According to DFT-r2SCAN, Sc2ZrTiIn2 (P-3m1) has a volume of the unit cell (6 atoms) of 131.4 Å³.